1. W5Ta3 (#155): DFT (PBEsol) unit cell volume (hexagonal axes) 399.5 Å³, number of atoms in the cell 24